First-principles data

Within DFT (r2SCAN), Co1 Ir5 (Cmmm, orthorhombic) is found to have a cell volume per atom of 13.8 Å^3/atom. AuAsO4 (Cc) was studied in r2SCAN+rVV10, where its hull distance equals 102 meV atom⁻¹, its cohesive energy equals 3.77 eV/atom, its ρ_calc equals 6.31 g/cm³ and its formation energy E_f calculated with spin–orbit coupling (SOC) equals -0.740 eV/atom. Mg1 P4 Rh6 (P-6m2, hexagonal) was studied in DFT (r2SCAN), where its plasma frequency along the a axis equals 2.6 eV and its plasma frequency ωp along c equals 2.5 eV. Cu1 K1 S4 Y2 (Cmcm, orthorhombic) was studied in DFT (r2SCAN), where its averaged K self-IFC equals 37 N/m, its averaged Y self-IFC equals 132 N/m, its averaged Cu self-IFC equals 64 N/m and its averaged S self-IFC equals 112 N/m. Within DFT (r2SCAN), Au1 Ca2 Si3 (Fmmm, orthorhombic) is found to have a cell volume per atom of 21.2 Å^3/atom. CsCl-type VRu was studied in OFR2, where its density of states within about 0.2 eV of the Fermi energy equals 1.664 states/eV per atom and its ⟨vF⟩ equals 3.004 10⁵ m/s. Within DFT (r2SCAN), H1 La1 Te1 (P-6m2, hexagonal) is found to have a shear modulus μ of 44.4 GPa, a modulus of elasticity of 108 GPa, a lateral contraction ratio ν of 0.22, a ρ_calc of 6.41 g/cm³, a bulk modulus B of 63.6 GPa and an elastic anisotropy index Aᵁ of 0.02. Interstitial phosphorus in 4H-silicon carbide was studied in r2SCAN with HSE06 band edges (remark: further charges may be stable), where its zero-phonon line for hole capture in charge state -1 equals 2.27 eV, its structural relaxation energy after a defect of charge -1 captures a hole equals 0.54 eV, its ⟨ħω⟩ (h⁺ capture, initial q = -1) equals 76 meV, its lower limit on the Huang–Rhys factor for hole capture by a center of charge -1 equals 7.1, its classical activation barrier to radiationless hole capture at a centre of charge -1 equals 1.41 eV and its PL peak position for radiative hole capture by the -1 charge state equals 1.74 eV. Within DFT (r2SCAN), the (111) surface of Co2ZnGe (Fm-3m) (ending in half a plane of Co over Zn) is found to have a work function Φ of 4.60 eV. Within hybrid DFT (HSE06), Co4In3Sn3 (P2/c) is found to have a cell volume per atom of 17.1 Å^3/atom. NaBrF4 (I-4) was studied in RPA@r2SCAN (remark: doubtful: it includes the strain energy of another functional's geometry), where its E_form equals -1.53 eV/atom. Within r2SCAN and r2SCAN+rVV10, As1 Ca1 Mg1 Sb1 Sr1 (Cmc21, orthorhombic) (remark: signs depend on the cell's orientation) is found to have a r33 (electronic contribution) of 0.81 pm/V, a r51 (electronic contribution) of 1.13 pm/V, a r23 (electronic contribution) of -0.14 pm/V, a r13 (electronic contribution) of 1.08 pm/V and a r42 (electronic contribution) of -0.14 pm/V. Within r2SCAN+rVV10, C10H12Ag2N2O6S8 (P21/c, monoclinic) is found to have a mh* (∥ c) of 1.7 m0 and a hole effective mass along the b axis of 8.0 m0. The (100) face of Mn1 Ru1 Sc1 Si2 (I-4m2, tetragonal) (film thickness 3.9 Å) was studied in r2SCAN+rVV10, where its work function Φ equals 4.19 eV. Cu5 Sb1 Sc1 (P4/mmm, tetragonal) was studied in MS-PBEl (remark: doubtful: it includes the strain energy of another functional's geometry), where its E_form equals 0.04 eV/atom. Within HSE06 + spin-orbit coupling, As2 Si1 Te4 (R-3m, rhombohedral) is found to have an undoped c-axis Seebeck coefficient at 600 K of 99 uV/K. Cu4 Fe1 Ge2 S7 (C2, monoclinic) (absolute temperature 300 K) was studied in DFT (r2SCAN), where its 50% thermal conductivity accumulation frequency at 100 nm grain size equals 50 cm⁻¹ and its 90% thermal conductivity accumulation frequency at 100 nm grain size equals 85 cm⁻¹. Within DFT (r2SCAN), Ag2 Au1 (I4/mmm, tetragonal) is found to have a Vzz(Ag) of -1.06 ×10²¹ V/m² and a η of the EFG at Ag of 0.00. Co3 Si1 Y2 (P63/mmc, hexagonal) was studied in DFT (r2SCAN), where its Re εr at 633 nm wavelength equals -1.0 and its imaginary part of the relative permittivity at 633 nm equals 25. Al1 Bi1 Mg6 (Amm2, orthorhombic) was studied in DFT (r2SCAN), where its average partial charge on aluminum by Bader partitioning equals -2.36 e and its average partial charge on bismuth by Bader partitioning equals -2.30 e. Hf1 Pb2 (Cmcm, orthorhombic) was studied in DFT (r2SCAN) (remark: doubtful), where its density of states within about 0.2 eV of the Fermi energy equals 0.362 states/eV per atom. Within DFT (r2SCAN), CsAgIn2Te4 (C2/c) is found to have a cell volume per atom of 39.3 Å^3/atom. Within DFT (r2SCAN), Rh9PdPt2 (P4/mmm) is found to have a total spin moment (SOC included) of 0.15 μB per formula unit. P21/m HfTe3(001) on Pnma CaH2(011) was studied in r2SCAN+rVV10, where its d_min (film–substrate) equals 2.98 Å and its interfacial dipole equals -0.172 eV. Ca1 Ga1 Zn2 (R-3m, rhombohedral) (using the CaCu2Ga cell parameters) was studied in AM05, where its calculated bandgap energy equals 0.00 eV. Within DFT (r2SCAN), O6 Ti2 Zr1 (Cm, monoclinic) is found to have a longitudinal piezoelectric e constant maximised over direction of 3.22 C m⁻², a maximum longitudinal piezoelectric coefficient d33* of 30.2 pC/N, a largest shear piezoelectric modulus d of 70.9 pC/N, a magnitude of the piezoelectric charge constant under hydrostatic pressure of 5.8 pC/N, a max. longitudinal piezo voltage constant g of 60.9 mV m/N and a largest electromechanical coupling k_t² of 10.4 %. Within DFT (r2SCAN), Ag1 Ba2 Rh3 Sn4 (P-4m2, tetragonal) is found to have a product of resistivity and electron mean free path along the least favourable axis of 46.3 ×10⁻¹⁶ Ω m². Within DFT (r2SCAN), Sc2In2Y3N7 (R3m) is found to have a lowest q = 0 optical phonon frequency ν_opt (minus sign if imaginary) of 61.20 cm⁻¹, an orientation-averaged phonon thermal conductivity at 300 K of 8.277 W/(m K), a phonon thermal conductivity κph in the plane normal to c at 300 K of 9.305 W/(m K) and an isotopically pure lattice thermal conductivity κ_pure at 300 K, averaged over x, y and z of 8.281 W/(m K). Within hybrid DFT (HSE06), NdPaC2 (P2/m) (remark: 4f levels left out) is found to have a calculated bandgap energy of 0.00 eV. Ir1 Mn7 (Fm-3m, cubic) (under uniaxial strain of -0.5% in the [001] direction) was studied in DFT (r2SCAN), where its calculated bandgap energy equals 0.00 eV. Within r2SCAN+rVV10, C36H29N3O8 (P1, triclinic) is found to have a hull distance of 200 meV atom⁻¹, a cohesive energy of 5.25 eV/atom and a ρ_calc of 1.47 g/cm³. Within DFT (r2SCAN), Nb2CS MAX phase is found to have a CIELAB lightness L* of 82, an a* value of 1, a b* value of 23 and a chroma (C*ab) of 23.